First-principles data

Crystal & Space group & Case & Functional & Remark & Result \\
\hline
Bi2(SeO3)2(SeO4) & C2/c, monoclinic & C incorporated on the O sublattice (CO), 8f (0.02, 0.23, 0.93), at equilibrium with the competing phases the host would decompose into & r2SCAN with HSE06 band edges & further charges may be stable & formation energy E_f of the defect with charge +2 for a Fermi level at the top of the valence band 1.19 eV; formation energy E_f of the defect with charge +1 for a Fermi level at the top of the valence band 4.02 eV; formation energy E_f of the defect with charge 0 for a Fermi level at the top of the valence band 6.34 eV \\
Sr4Cu2O7 & P21/c & Pm on Sr's site, site 4e at 0.29 0.22 0.21, in equilibrium with the phases into which the crystal would decompose & r2SCAN with HSE06 band edges & further charges may be stable & formation energy E_f of the defect with charge +1 for a Fermi level at the top of the valence band -1.38 eV \\
MgSb2O4 & P42/mbc & Te on Sb's site, in the growth that favours it most & r2SCAN with HSE06 band edges & - & formation energy E_f of the defect with charge +1 for a Fermi level at the top of the valence band -0.60 eV; formation energy E_f of the defect with charge 0 for a Fermi level at the top of the valence band 1.94 eV; formation energy E_f of the defect with charge -1 for a Fermi level at the top of the valence band 4.67 eV; formation energy E_f of the defect with charge -2 for a Fermi level at the top of the valence band 8.10 eV; formation energy E_f of the defect with charge -3 for a Fermi level at the top of the valence band 11.22 eV \\
GeSb4S7 & P21/m, monoclinic & Sn incorporated on the Sb sublattice (SnSb), 2e site at (0.85, 0.25, 0.45), most favorable growth conditions for the defect & r2SCAN+rVV10 with HSE06 band edges & further charges may be stable & formation energy E_f of the defect with charge +1 for a Fermi level at the top of the valence band 0.12 eV; formation energy E_f of the defect with charge 0 for a Fermi level at the top of the valence band 0.70 eV; formation energy E_f of the defect with charge -1 for a Fermi level at the top of the valence band 1.08 eV \\
Zn2GeSiN4 & P21, monoclinic & Ge vacancy (VGe), chemical potentials set by the host's decomposition products & r2SCAN with HSE06 band edges & - & formation energy E_f of the defect with charge +2 for a Fermi level at the top of the valence band 3.96 eV; formation energy E_f of the defect with charge +1 for a Fermi level at the top of the valence band 5.26 eV; formation energy E_f of the defect with charge 0 for a Fermi level at the top of the valence band 7.17 eV; formation energy E_f of the defect with charge -1 for a Fermi level at the top of the valence band 9.73 eV; formation energy E_f of the defect with charge -2 for a Fermi level at the top of the valence band 12.61 eV; formation energy E_f of the defect with charge -3 for a Fermi level at the top of the valence band 15.85 eV \\
SrZn2As2 & P-3m1 & Zn on Sr's site, in the growth that favours it most & r2SCAN with HSE06 band edges & further charges may be stable & formation energy E_f of the defect with charge 0 for a Fermi level at the top of the valence band 0.61 eV; formation energy E_f of the defect with charge -1 for a Fermi level at the top of the valence band 1.63 eV; formation energy E_f of the defect with charge -2 for a Fermi level at the top of the valence band 2.62 eV \\
LuBiO3 & C2/c, monoclinic & Pb incorporated on the Bi sublattice (PbBi), in the growth regime where the defect forms most readily & r2SCAN with HSE06 band edges & - & formation energy E_f of the defect with charge 0 for a Fermi level at the top of the valence band 1.12 eV; formation energy E_f of the defect with charge -1 for a Fermi level at the top of the valence band 2.33 eV \\
WMo2Se2S4 & P3m1, trigonal & Se vacancy (VSe), Wyck. 1a, frac. coords. 0 0 0.59, most defect-favoring growth limit & r2SCAN+rVV10 with HSE06 band edges & - & formation energy E_f of the defect with charge 0 for a Fermi level at the top of the valence band 1.55 eV; formation energy E_f of the defect with charge -1 for a Fermi level at the top of the valence band 2.83 eV; formation energy E_f of the defect with charge -2 for a Fermi level at the top of the valence band 4.20 eV \\
MgZn2Te3 & Cc & Al on Mg's site, in the growth that favours it most & r2SCAN+rVV10 with HSE06 band edges & - & formation energy E_f of the defect with charge +1 for a Fermi level at the top of the valence band -1.11 eV; formation energy E_f of the defect with charge -1 for a Fermi level at the top of the valence band 3.57 eV \\
GaAlN2 & P3m1, trigonal & N vacancy (VN), Wyckoff position 1b at (1/3, 2/3, 0.87), growth conditions that minimize the defect formation energy & r2SCAN with HSE06 band edges & - & formation energy E_f of the defect with charge +3 for a Fermi level at the top of the valence band -1.21 eV; formation energy E_f of the defect with charge +2 for a Fermi level at the top of the valence band -0.77 eV; formation energy E_f of the defect with charge +1 for a Fermi level at the top of the valence band -0.31 eV; formation energy E_f of the defect with charge 0 for a Fermi level at the top of the valence band 3.23 eV; formation energy E_f of the defect with charge -1 for a Fermi level at the top of the valence band 7.07 eV; formation energy E_f of the defect with charge -2 for a Fermi level at the top of the valence band 11.82 eV \\
VRuAs & F-43m, cubic & S incorporated on the As sublattice (S_As), in the growth regime where the defect forms most readily & r2SCAN with HSE06 band edges & further charges may be stable & formation energy E_f of the defect with charge +1 for a Fermi level at the top of the valence band 0.99 eV; formation energy E_f of the defect with charge 0 for a Fermi level at the top of the valence band 2.15 eV \\
orthorhombic lanthanum indate & Pnma, orthorhombic & H in an interstitial position (H_i), in the growth regime where the defect forms most readily & r2SCAN with HSE06 band edges & - & formation energy E_f of the defect with charge +1 for a Fermi level at the top of the valence band -1.54 eV; formation energy E_f of the defect with charge -1 for a Fermi level at the top of the valence band 6.10 eV \\
Ag3NbSe2S2 & Cmm2 & interstitial H, in the growth that favours it most & r2SCAN+rVV10 with HSE06 band edges & - & formation energy E_f of the defect with charge +1 for a Fermi level at the top of the valence band 1.06 eV; formation energy E_f of the defect with charge 0 for a Fermi level at the top of the valence band 2.11 eV; formation energy E_f of the defect with charge -1 for a Fermi level at the top of the valence band 3.46 eV \\
Sb2Te2S & R-3m & S on Te's site, in the growth that favours it most & r2SCAN+rVV10 with HSE06 band edges & - & formation energy E_f of the defect with charge 0 for a Fermi level at the top of the valence band 0.27 eV \\
HgCd3Se4 & P-43m, cubic & La incorporated on the Hg sublattice (LaHg), in the growth regime where the defect forms most readily & r2SCAN+rVV10 with HSE06 band edges & further charges may be stable & formation energy E_f of the defect with charge +1 for a Fermi level at the top of the valence band 0.51 eV; formation energy E_f of the defect with charge 0 for a Fermi level at the top of the valence band 1.57 eV \\
CuBSe2 & Pna21, orthorhombic & Cu vacancy (VCu), in the growth regime where the defect forms most readily & r2SCAN with HSE06 band edges & - & formation energy E_f of the defect with charge 0 for a Fermi level at the top of the valence band 0.33 eV; formation energy E_f of the defect with charge -1 for a Fermi level at the top of the valence band 0.40 eV \\
SrLaSbTe & R3m & C on Sb's site, in the growth that favours it most & r2SCAN+rVV10 with HSE06 band edges & further charges may be stable & formation energy E_f of the defect with charge 0 for a Fermi level at the top of the valence band 2.23 eV; formation energy E_f of the defect with charge -1 for a Fermi level at the top of the valence band 2.38 eV \\
In2TiO5 & Pnma & F on O's site, site 4c at 0.37 0.25 0.15, in the growth that favours it most & r2SCAN with HSE06 band edges & - & formation energy E_f of the defect with charge +1 for a Fermi level at the top of the valence band -3.15 eV; formation energy E_f of the defect with charge 0 for a Fermi level at the top of the valence band 0.53 eV \\
silver metaborate & Cc, monoclinic & Ge incorporated on the B sublattice (GeB), chemical potentials set by the host's decomposition products & r2SCAN with HSE06 band edges & further charges may be stable & formation energy E_f of the defect with charge 0 for a Fermi level at the top of the valence band 2.29 eV; formation energy E_f of the defect with charge -1 for a Fermi level at the top of the valence band 3.44 eV \\
Nb2MoO8 & P1, triclinic & Mo vacancy (VMo), in the growth regime where the defect forms most readily & r2SCAN with HSE06 band edges & - & formation energy E_f of the defect with charge -6 for a Fermi level at the top of the valence band 20.78 eV \\
Al2TeSe2 & I41md, tetragonal & Te on the Al site (TeAl), in the growth regime where the defect forms most readily & r2SCAN+rVV10 with HSE06 band edges & further charges may be stable & formation energy E_f of the defect with charge +3 for a Fermi level at the top of the valence band 1.39 eV; formation energy E_f of the defect with charge +2 for a Fermi level at the top of the valence band 1.31 eV; formation energy E_f of the defect with charge +1 for a Fermi level at the top of the valence band 1.17 eV; formation energy E_f of the defect with charge 0 for a Fermi level at the top of the valence band 1.87 eV; formation energy E_f of the defect with charge -1 for a Fermi level at the top of the valence band 3.23 eV; formation energy E_f of the defect with charge -2 for a Fermi level at the top of the valence band 5.28 eV \\
B4 magnesium selenide & - & Se vacancy (VSe), in the growth regime where the defect forms most readily & r2SCAN+rVV10 with HSE06 band edges & further charges may be stable & formation energy E_f of the defect with charge +2 for a Fermi level at the top of the valence band -2.39 eV; formation energy E_f of the defect with charge +1 for a Fermi level at the top of the valence band -0.37 eV; formation energy E_f of the defect with charge 0 for a Fermi level at the top of the valence band 1.62 eV; formation energy E_f of the defect with charge -1 for a Fermi level at the top of the valence band 5.40 eV; formation energy E_f of the defect with charge -2 for a Fermi level at the top of the valence band 9.83 eV \\
CuHg2AlSe4 & I-4 & La on Hg's site, site 2c at 0 0.5 0.25, in the growth that favours it most & r2SCAN+rVV10 with HSE06 band edges & - & formation energy E_f of the defect with charge +1 for a Fermi level at the top of the valence band 0.72 eV; formation energy E_f of the defect with charge 0 for a Fermi level at the top of the valence band 1.59 eV \\
BiSiTe3 & P-31m, trigonal & F incorporated on the Te sublattice (FTe), in the growth regime where the defect forms most readily & r2SCAN+rVV10 with HSE06 band edges & further charges may be stable & formation energy E_f of the defect with charge +1 for a Fermi level at the top of the valence band 0.75 eV; formation energy E_f of the defect with charge -1 for a Fermi level at the top of the valence band 2.91 eV \\
Mg6TiO8 & Fm-3m & interstitial Ti, in the growth that favours it most & r2SCAN with HSE06 band edges & - & formation energy E_f of the defect with charge +4 for a Fermi level at the top of the valence band -15.15 eV; formation energy E_f of the defect with charge +3 for a Fermi level at the top of the valence band -11.43 eV \\
BiSe2 & C2/m & I on Se's site, site 4i at 0.31 0 0.38, in the growth that favours it most & r2SCAN+rVV10 with HSE06 band edges & - & formation energy E_f of the defect with charge +1 for a Fermi level at the top of the valence band 0.66 eV; formation energy E_f of the defect with charge 0 for a Fermi level at the top of the valence band 1.45 eV; formation energy E_f of the defect with charge -1 for a Fermi level at the top of the valence band 2.50 eV \\
W3Te2Se4 & P-6m2 & N on Se's site, site 2g at 0 0 0.41, in the growth that favours it most & r2SCAN+rVV10 with HSE06 band edges & - & formation energy E_f of the defect with charge 0 for a Fermi level at the top of the valence band 1.56 eV; formation energy E_f of the defect with charge -1 for a Fermi level at the top of the valence band 1.77 eV \\
SrLuCuS3 & Cmcm, orthorhombic & Mg incorporated on the Cu sublattice (MgCu), in the growth regime where the defect forms most readily & r2SCAN with HSE06 band edges & - & formation energy E_f of the defect with charge +1 for a Fermi level at the top of the valence band -0.24 eV; formation energy E_f of the defect with charge 0 for a Fermi level at the top of the valence band 1.99 eV \\
Pb4O(BO3)(PO4) & P21/c, monoclinic & B vacancy (VB), in the growth regime where the defect forms most readily & r2SCAN with HSE06 band edges & - & formation energy E_f of the defect with charge +3 for a Fermi level at the top of the valence band 0.88 eV; formation energy E_f of the defect with charge +2 for a Fermi level at the top of the valence band 1.05 eV; formation energy E_f of the defect with charge +1 for a Fermi level at the top of the valence band 1.95 eV; formation energy E_f of the defect with charge 0 for a Fermi level at the top of the valence band 3.52 eV; formation energy E_f of the defect with charge -1 for a Fermi level at the top of the valence band 4.73 eV; formation energy E_f of the defect with charge -2 for a Fermi level at the top of the valence band 6.40 eV \\
Mg2Mo3O8 & P63mc & F on O's site, site 2a at 0 0 0.08, in the growth that favours it most & r2SCAN with HSE06 band edges & further charges may be stable & formation energy E_f of the defect with charge +1 for a Fermi level at the top of the valence band -0.46 eV \\
Zn3BeSe4 & P-43m & interstitial Zn, in the growth that favours it most & r2SCAN with HSE06 band edges & further charges may be stable & formation energy E_f of the defect with charge -1 for a Fermi level at the top of the valence band 6.57 eV; formation energy E_f of the defect with charge -2 for a Fermi level at the top of the valence band 9.46 eV \\
epsilon-bismuth(III) oxide & - & Li in an interstitial position (Li_i), in the growth regime where the defect forms most readily & r2SCAN with HSE06 band edges & - & formation energy E_f of the defect with charge +1 for a Fermi level at the top of the valence band -1.44 eV; formation energy E_f of the defect with charge 0 for a Fermi level at the top of the valence band 1.82 eV \\